{"formula": "amorphous Al46Si43Y6Sr5 oxide", "xc": "a learned potential", "mass per unit volume [g/cc]": 2.795, "number of atoms per unit volume [atoms/nm³]": 73.933, "mean coordination number (CN) of cations": 4.437}
{"formula": "amorphous iron-cobalt-boron (81 at.% Fe, 5 at.% Co and 14 at.% B)", "xc": "r²SCAN", "remark": "a learned potential made the glass", "mass per unit volume [g/cc]": 7.47}
{"formula": "MgZn2O3", "sg": "I4/mmm", "xc": "r²SCAN", "theoretical density [g/cc]": 5.86, "atomization energy per atom [eV/atom]": 4.20}
{"formula": "LaMgGa3", "sg": "I-4m2", "xc": "r²SCAN", "theoretical density [g/cc]": 5.84, "signed distance to the hull of all other phases (positive above) [meV atom⁻¹]": 5, "atomization energy per atom [eV/atom]": 3.40, "density of states at the Fermi level [per eV per atom]": 0.46}
{"formula": "U3N5", "sg": "P-1", "xc": "r²SCAN", "theoretical density [g/cc]": 11.40, "signed distance to the hull of all other phases (positive above) [meV atom⁻¹]": -2, "atomization energy per atom [eV/atom]": 6.71, "density of states at the Fermi level [per eV per atom]": 0.20}
{"formula": "CuInGeSe4", "sg": "I-4", "xc": "r²SCAN+rVV10", "theoretical density [g/cc]": 5.35, "signed distance to the hull of all other phases (positive above) [meV atom⁻¹]": -4, "atomization energy per atom [eV/atom]": 3.53}
{"formula": "K3SmSb2", "sg": "I-42d", "xc": "HSEsol", "theoretical density [g/cc]": 3.52, "signed distance to the hull of all other phases (positive above) [meV atom⁻¹]": 115}
{"formula": "Ta3W5Mo4", "sg": "C2/m", "xc": "r²SCAN", "theoretical density [g/cc]": 15.73, "signed distance to the hull of all other phases (positive above) [meV atom⁻¹]": 10, "atomization energy per atom [eV/atom]": 7.31, "density of states at the Fermi level [per eV per atom]": 0.35}
{"formula": "non-crystalline Si20.5Al11.6Ti3.2O64.7", "xc": "r²SCAN+rVV10", "remark": "a learned potential made the glass", "density (d) [g/cc]": 2.506, "tensile modulus [GPa]": 78.0, "cation coordination number (mean)": 4.15, "mean bond distance [Å]": 1.701, "formation energy [eV/atom]": -3.02}
{"formula": "C8H4Cl2CuN2S4", "sg": "C2/m", "xc": "r²SCAN+rVV10", "theoretical density [g/cc]": 2.22}
{"formula": "delta-tungsten mononitride", "xc": "r²SCAN", "theoretical density [g/cc]": 16.13, "atomization energy per atom [eV/atom]": 6.53, "density of states at the Fermi level [per eV per atom]": 0.492, "measured": "density 15940 kg/m³ (hexagonal)"}
{"formula": "MgV2Mo6S16", "sg": "Pnnm", "xc": "r²SCAN", "theoretical density [g/cc]": 4.33, "signed distance to the hull of all other phases (positive above) [meV atom⁻¹]": 37, "atomization energy per atom [eV/atom]": 4.73}
{"formula": "monoclinic tridymite (SiO2)", "sg": "Cc", "xc": "r²SCAN", "theoretical density [g/cc]": 2.25, "measured": "SiO2 (phase not stated): density 2.65 g/cm³ (crystalline)"}
{"formula": "barium yttrium tantalate", "sg": "P4/mmm", "xc": "r²SCAN", "theoretical density [g/cc]": 6.972, "nearest-neighbor distance averaged over all atoms [Å]": 2.217, "a [Å]": 4.236, "c-axis length [Å]": 8.501, "mean distance d_avg of the 6 nearest atoms from the Y site [Å]": 2.188}
{"formula": "Sc5Co4Al", "sg": "P4/mmm", "xc": "r²SCAN", "theoretical density [g/cc]": 4.94}
{"formula": "Y2MnBBi", "sg": "C2", "xc": "r²SCAN+rVV10", "theoretical density [g/cc]": 7.00, "signed distance to the hull of all other phases (positive above) [meV atom⁻¹]": 68, "atomization energy per atom [eV/atom]": 4.83, "density of states at the Fermi level [per eV per atom]": 0.41}